ScVO2(SeO3)2 [P21/c], O vacancy, site 4e at 0.5 0.57 0.97; DD-RSH-CAM; trap level E$_{t}$ − E$_{v}$ (−/2−): 4.96 eV; trap depth E$_{c}$ − E$_{t}$ (−/2−): 0.79 eV